{"compound": "LaAuSn", "space_group": "P63/mmc", "system": "recoil-free γ-ray resonance absorption by tin-119", "method": "r²SCAN", "isomer shift against CaSnO3 or SnO2 (Sn) [mm/s]": 1.70, "quadrupole splitting (Sn) [mm/s]": 0.72, "field gradient Vzz (Sn) [×10²¹ V/m²]": -8.73, "field gradient's asymmetry (Sn)": 0.00}
{"compound": "Sr2Eu2SnF10", "space_group": "I4/mmm", "system": "recoil-free γ-ray resonance absorption by tin-119", "method": "r²SCAN", "isomer shift against CaSnO3 or SnO2 (Sn) [mm/s]": 4.62, "quadrupole splitting (Sn) [mm/s]": 0.31, "field gradient Vzz (Sn) [×10²¹ V/m²]": -3.72, "field gradient's asymmetry (Sn)": 0.00}
{"compound": "PtSnF6", "space_group": "C2/m", "system": "119Sn Mössbauer spectrum", "method": "r²SCAN+rVV10", "isomer shift against CaSnO3 or SnO2 (Sn) [mm/s]": -0.10, "quadrupole splitting (Sn) [mm/s]": 1.83, "field gradient Vzz (Sn) [×10²¹ V/m²]": -22.1, "field gradient's asymmetry (Sn)": 0.06}
{"compound": "Mg3Rh2Sn2", "space_group": "R-3m", "system": "recoil-free γ-ray resonance absorption by tin-119", "method": "r²SCAN", "isomer shift against CaSnO3 or SnO2 (Sn) [mm/s]": 1.65, "quadrupole splitting (Sn) [mm/s]": -1.69, "field gradient Vzz (Sn) [×10²¹ V/m²]": 20.4, "field gradient's asymmetry (Sn)": 0.00}
{"compound": "SnN2F4", "space_group": "P-1", "system": "recoil-free γ-ray resonance absorption by tin-119", "method": "r²SCAN+rVV10", "isomer shift against CaSnO3 or SnO2 (Sn) [mm/s]": -0.06, "quadrupole splitting (Sn) [mm/s]": 2.29, "field gradient Vzz (Sn) [×10²¹ V/m²]": -25.2, "field gradient's asymmetry (Sn)": 0.77}
{"compound": "ScZr2Sn", "space_group": "P4/mmm", "system": "119Sn Mössbauer spectrum", "method": "r²SCAN", "isomer shift against CaSnO3 or SnO2 (Sn) [mm/s]": 1.51, "quadrupole splitting (Sn) [mm/s]": 0.10, "field gradient Vzz (Sn) [×10²¹ V/m²]": -1.25, "field gradient's asymmetry (Sn)": 0.00}
{"compound": "Ca2SnGe", "space_group": "P21/m", "system": "119Sn Mössbauer spectrum", "method": "r²SCAN", "isomer shift against CaSnO3 or SnO2 (Sn) [mm/s]": 1.94, "quadrupole splitting (Sn) [mm/s]": 1.74, "field gradient Vzz (Sn) [×10²¹ V/m²]": -19.8, "field gradient's asymmetry (Sn)": 0.61}
{"compound": "Au6Sn2Si", "space_group": "P21/c", "system": "recoil-free γ-ray resonance absorption by tin-119", "method": "r²SCAN", "isomer shift against CaSnO3 or SnO2 (Sn) [mm/s]": 2.69, "quadrupole splitting (Sn) [mm/s]": -0.51, "field gradient Vzz (Sn) [×10²¹ V/m²]": 5.71, "field gradient's asymmetry (Sn)": 0.66}
{"compound": "La3Rh2PtSn3", "space_group": "P-62m", "system": "recoil-free γ-ray resonance absorption by tin-119", "method": "r²SCAN", "isomer shift against CaSnO3 or SnO2 (Sn) [mm/s]": 1.83, "quadrupole splitting (Sn) [mm/s]": -0.83, "field gradient Vzz (Sn) [×10²¹ V/m²]": 9.40, "field gradient's asymmetry (Sn)": 0.62}
{"compound": "La4Ni3Sn", "space_group": "Pmm2", "system": "119Sn Mössbauer spectrum", "method": "r²SCAN", "isomer shift against CaSnO3 or SnO2 (Sn) [mm/s]": 1.84, "quadrupole splitting (Sn) [mm/s]": -0.34, "field gradient Vzz (Sn) [×10²¹ V/m²]": 3.69, "field gradient's asymmetry (Sn)": 0.85}
{"compound": "γ-Bi2Sn2O7", "system": "recoil-free γ-ray resonance absorption by tin-119", "method": "r²SCAN", "isomer shift against CaSnO3 or SnO2 (Sn) [mm/s]": 0.12, "quadrupole splitting (Sn) [mm/s]": -0.51, "field gradient Vzz (Sn) [×10²¹ V/m²]": 6.17, "field gradient's asymmetry (Sn)": 0.00}
{"compound": "Zr6CoSn2", "space_group": "P-62m", "system": "recoil-free γ-ray resonance absorption by tin-119", "method": "r²SCAN", "isomer shift against CaSnO3 or SnO2 (Sn) [mm/s]": 1.73, "quadrupole splitting (Sn) [mm/s]": -1.35, "field gradient Vzz (Sn) [×10²¹ V/m²]": 16.2, "field gradient's asymmetry (Sn)": 0.00}